| Crystal | Symmetry | Theory | Field gradient Vzz (Sr) [×10²¹ V/m²] | Field gradient's asymmetry (Sr) | Quadrupole coupling size (Sr) [MHz] | Highest NQR line (Sr) [MHz] |
|---|---|---|---|---|---|---|
| hexagonal intermetallic Sr₃Rh₄Al₁₂ | P6₃/mmc | r2SCAN meta-GGA | 8.93 | 0.11 | 65.8 | 11.0 |